Computed values

monoclinic TiS₃ (titanium sulfide) (space group #11) by r2SCAN+D4 => cell volume V (Z = 2) 149.6 Å³
trigonal intermetallic FeCo₂Pd (space group #156) by DFT (r2SCAN) => cell volume V (Z = 1) 49.32 Å³
monoclinic La₂Lu₂Te₂SeS (space group #10) by DFT (r2SCAN) => cell volume V 219.9 Å³, number of formula units Z 1, volume per atom 27.49 Å³
tetragonal CeNi₂B₂C (space group #139) by PET-OMat-S (machine-learned potential) => cell volume V (Z = 2) 134.3 Å³
trigonal Sn₄Si₃C (space group #156) by hybrid DFT (HSE06) => cell volume V 193.6 Å³, number of atoms in the cell 8
orthorhombic Hf₃TiO₈ (hafnium titanium oxide) (space group #47) by DFT (PBEsol) => cell volume V 123.5 Å³, number of formula units Z 1
tetragonal NiAl₂B₂ (nickel aluminum boride) (space group #127) by hybrid DFT (HSE06) => cell volume V 96.31 Å³, number of atoms in the cell 10
LaYSbTe (space group R3m) by MS1 => cell volume V (hexagonal axes, 12 atoms) 382.5 Å³, volume per atom 31.88 Å³